Calculated properties

## InGa2Al2P5 in I-4m2
DFT (PBEsol) results
lowest optical phonon at the zone centre (negative if imaginary): 65.57 cm⁻¹
mean linear thermal expansion coefficient at 300 K: 3.433 10⁻⁶/K
mean Grüneisen parameter at 300 K: 0.498
heat capacity at constant pressure at 300 K: 215.7 J/(mol K)
entropy at 298.15 K: 262.8 J/(mol K)

## CaMg2Sb2 in P-3m1, pressure: 8 GPa
DFT (PBEsol) results
lowest optical phonon at the zone centre (negative if imaginary): 92.72 cm⁻¹
mean linear thermal expansion coefficient at 300 K: 8.011 10⁻⁶/K
thermal expansion coefficient across the c axis at 300 K: 6.731 10⁻⁶/K
thermal expansion coefficient along the c axis at 300 K: 10.57 10⁻⁶/K
mean Grüneisen parameter at 300 K: 1.104
heat capacity at constant pressure at 300 K: 116.40 J/(mol K)

## MgRh2Ga in Fm-3m
DFT (PBEsol) results
lowest optical phonon at the zone centre (negative if imaginary): 186.4 cm⁻¹
mean linear thermal expansion coefficient at 300 K: 10.12 10⁻⁶/K
mean Grüneisen parameter at 300 K: 1.922
heat capacity at constant pressure at 300 K: 94.00 J/(mol K)
entropy at 298.15 K: 117.04 J/(mol K)

## TiMo3 in P4/mmm
PET-OMAD-S (machine-learned potential) results
lowest optical phonon at the zone centre (negative if imaginary): 146.6 cm⁻¹
mean linear thermal expansion coefficient at 300 K: 6.005 10⁻⁶/K
mean Grüneisen parameter at 300 K: 1.482
heat capacity at constant pressure at 300 K: 93.04 J/(mol K)
entropy at 298.15 K: 113.16 J/(mol K)